{"formula": "AgTeBr4", "sg": "Cccm", "xc": "r²SCAN+rVV10", "absorptive part of the interband relative permittivity at 0.5 eV": 12, "absorptive part of the interband relative permittivity at 0.75 eV": 5.2, "absorptive part of the interband relative permittivity at 1 eV": 5.5, "absorptive part of the interband relative permittivity at 1.25 eV": 5.3, "absorptive part of the interband relative permittivity at 1.5 eV": 2.9, "absorptive part of the interband relative permittivity at 2 eV": 1.8}
{"formula": "Y2GeCl2", "sg": "#164", "xc": "r²SCAN+rVV10 shifted to the HSE06 gap", "computed onset–gap separation (E_onset − E_gap) [eV]": 0.54, "optical absorption edge at 10 μm⁻¹ (direct transitions only) [eV]": 1.06, "589 nm absorption coefficient due to k-conserving transitions [per μm]": 38, "theoretical maximum power conversion efficiency of a 0.5 μm thick solar cell from direct absorption [%]": 8.4}
{"formula": "D022 TaGa3", "xc": "HSE06 + SOC", "a-axis Seebeck coefficient α_a (undoped, T = 300 K) [μV K⁻¹]": 0, "a-axis Seebeck coefficient α_a (undoped, T = 600 K) [μV K⁻¹]": -1, "a-axis Seebeck coefficient α_a (undoped, T = 900 K) [μV K⁻¹]": -6, "c-axis Seebeck coefficient α_c (undoped, T = 300 K) [μV K⁻¹]": -44, "c-axis Seebeck coefficient α_c (undoped, T = 600 K) [μV K⁻¹]": -56, "c-axis Seebeck coefficient α_c (undoped, T = 900 K) [μV K⁻¹]": -48}
{"formula": "SrCaSb", "sg": "#139", "case": "(100)-oriented surface, 9.7 Å slab", "xc": "r²SCAN", "surface ionisation energy [eV]": 2.63}
{"formula": "Cu2CdO4", "sg": "#141", "xc": "r²SCAN", "m_e* [m₀]": 1.50}
{"formula": "RbCrSnO4", "sg": "#6", "xc": "r²SCAN+U", "max. atomic-sphere spin moment m_s [μB]": 2.49}
{"formula": "La2VIr3Ge4", "sg": "#115", "xc": "r²SCAN", "computed band gap in the presence of spin-orbit coupling [eV]": 0.00}
{"formula": "orthorhombic Li3AlF6", "case": "fluorine interstitial", "xc": "DD-RSH-CAM", "charge-state transition level (0/+) referenced to the VBM [eV]": 3.24, "charge-state transition level (0/+) under the CBM [eV]": 12.32, "charge-state transition level (-/0) referenced to the VBM [eV]": 6.00, "charge-state transition level (-/0) under the CBM [eV]": 9.57}
{"formula": "Lu2Fe2O7", "sg": "#227", "xc": "r²SCAN+U", "reflectance at 450 nm [%]": 21, "reflectance at 550 nm [%]": 15, "reflectance at 633 nm [%]": 15, "reflectance at 650 nm [%]": 16}
{"formula": "Ge5Se4S", "sg": "C2/m", "xc": "r²SCAN", "stiffness matrix element C46 [GPa]": -18.7}
{"formula": "SrMgSn6", "sg": "Amm2", "xc": "r²SCAN", "avg. Bader vol. (Sr) [Å³]": 20.9, "avg. Bader vol. (Mg) [Å³]": 9.0, "avg. Bader vol. (Sn) [Å³]": 33.6}
{"formula": "Ag6NiF12", "sg": "#148", "case": "(11-20)-oriented surface", "xc": "r²SCAN", "surface energy σ [J/m²]": 0.35}
{"formula": "IrSn2", "sg": "#225", "case": "(110)-oriented surface, IrSn2 termination above IrSn2", "xc": "r²SCAN", "workfunction [eV]": 4.62}
{"formula": "Mg2ZrTi", "sg": "#99", "xc": "OFR2", "density of states within about 0.2 eV of the Fermi energy [states/eV per atom]": 0.635, "⟨v_F⟩ [10⁵ m/s]": 3.398}
{"formula": "Mg3NiAg2In3", "sg": "#189", "xc": "r²SCAN", "intraband plasma frequency [eV]": 5.48, "r.m.s. Fermi speed [×10⁵ m/s]": 8.06, "bulk resistivity × electron mean free path [×10⁻¹⁶ Ω m²]": 14.3, "minimum plasma frequency [eV]": 5.22, "maximum Drude plasma frequency [eV]": 5.61, "resistivity–mean free path product along the best axis [×10⁻¹⁶ Ω m²]": 14.1}
{"formula": "MgZnSe2", "sg": "#31", "xc": "r²SCAN with independent particles and HSE06's gap", "constringence": 12.9, "polarization-dependent absorption edge shift [eV]": 0.05, "IPA optical dielectric constant": 5.12}
{"formula": "SrMnGe2O6", "sg": "#15", "case": "temperature: 300 K", "xc": "r²SCAN+U", "upper cut-off frequency enclosing 50% of the integrated spectral thermal conductivity κ(ω) for 100 nm grains [cm^-1]": 72, "upper cut-off frequency enclosing 90% of the integrated spectral thermal conductivity κ(ω) for 100 nm grains [cm^-1]": 231}
{"formula": "Ca3Ag8", "sg": "#229", "xc": "r²SCAN", "Ag 4d orbital occupancy per atom": 9.9, "occupied Ag 4d band centre relative to E_F [eV]": -5.00}
{"formula": "K2ZrO3", "sg": "Cmmm", "xc": "HSE", "computed E_g (direct) [eV]": 3.982}
{"formula": "V2O5", "sg": "#12", "case": "hydrogen interstitial, in equilibrium with the host's decomposition products", "xc": "r²SCAN+rVV10 with HSE06 band edges", "formation energy (E_F = E_g/2) [eV]": -0.36}
{"formula": "Sc4Ir7Ga6", "sg": "#229", "xc": "r²SCAN", "unscreened free-carrier plasma energy ħω_p [eV]": 2.71, "energy of the lowest-lying plasmon [eV]": 15.72, "solar absorptance of an opaque sample [%]": 46, "luminous transmittance of a 10 nm thick film [%]": 23, "mean imaginary part of the interband dielectric function from 800 to 2500 nm": 43}
{"formula": "TaN", "sg": "P-62m", "case": "+1.6% biaxial strain in the (0001) plane", "xc": "PET-OMat-S (machine-learned potential)", "lowest ω_opt(Γ) (< 0 if imaginary) [cm^-1]": 151.9}
{"formula": "CaLaNi2In4", "sg": "#38", "xc": "r²SCAN", "stiffness matrix element C11 [GPa]": 111, "stiffness matrix element C12 [GPa]": 65.4, "stiffness matrix element C13 [GPa]": 48.0, "stiffness matrix element C22 [GPa]": 121, "stiffness matrix element C23 [GPa]": 53.7, "stiffness matrix element C33 [GPa]": 72.3}
{"formula": "PtSbSe", "sg": "#198", "xc": "r²SCAN", "electric field gradient V_zz at Sb [×10²¹ V/m²]": 27.9, "quadrupole asymmetry parameter for antimony": 0.00, "magnitude of the Sb quadrupole coupling constant [MHz]": 366, "highest nuclear quadrupole resonance frequency of antimony [MHz]": 110, "electric field gradient V_zz at Se [×10²¹ V/m²]": 2.20, "quadrupole asymmetry parameter for selenium": 0.00}
{"formula": "CrFe4Rh5", "sg": "#123", "xc": "r²SCAN", "remark": "metallic, and in good metals electrons carry most of the heat", "B/G": 2.17, "longitudinal sound velocity [km s⁻¹]": 5.87, "S-wave velocity V_S [km s⁻¹]": 3.14, "average sound velocity [km s⁻¹]": 3.50, "T_Debye [K]": 438, "minimum lattice thermal conductivity κ_min [W/m·K]": 1.2}
{"formula": "BaCaCuO3", "sg": "P-1", "case": "Pb substituting for Ba, 1 in 6", "xc": "r²SCAN+SOC", "density of states within about 0.4 eV of the Fermi energy [states/eV per atom]": 0.128}
{"formula": "Na3BiSe4", "sg": "I-42m", "xc": "GGA-PBEsol", "lowest ω_opt(Γ) (< 0 if imaginary) [cm^-1]": 26.86}
{"formula": "Ga4AsP3", "sg": "#215", "case": "gallium-site manganese", "xc": "r²SCAN with HSE06 band edges", "photoluminescence linewidth at 300 K for recombination of a conduction-band electron with the defect in charge state 0 [eV]": 0.23}
{"formula": "kolbeckite (ScPO4·2H2O)", "xc": "r²SCAN", "stiffness matrix element C11 [GPa]": 116, "stiffness matrix element C12 [GPa]": 51.2, "stiffness matrix element C13 [GPa]": 26.1, "stiffness matrix element C22 [GPa]": 93.4, "stiffness matrix element C23 [GPa]": 27.7, "stiffness matrix element C33 [GPa]": 122}
{"formula": "non-crystalline 67.5SiO2·15.1B2O3·12GeO2·5.4Li2O", "xc": "r²SCAN+rVV10", "remark": "a learned potential made the glass", "Born effective charge averaged over B atoms [e]": 2.21, "Born effective charge averaged over Ge atoms [e]": 3.21, "Born effective charge averaged over Li atoms [e]": 1.05, "Born effective charge averaged over O atoms [e]": -1.60, "Born effective charge averaged over Si atoms [e]": 3.22}
{"formula": "SrAl2Te4", "sg": "I4/m", "xc": "r²SCAN+rVV10", "electric field gradient V_zz at Sr [×10²¹ V/m²]": 11.4, "quadrupole asymmetry parameter for strontium": 0.00, "magnitude of the Sr quadrupole coupling constant [MHz]": 83.9, "highest nuclear quadrupole resonance frequency of strontium [MHz]": 14.0, "electric field gradient V_zz at Al [×10²¹ V/m²]": -0.183, "quadrupole asymmetry parameter for aluminum": 0.00}
{"formula": "Na2MnSnS4", "sg": "#82", "xc": "PBE0", "magnetic moment [μB/atom]": 0.00}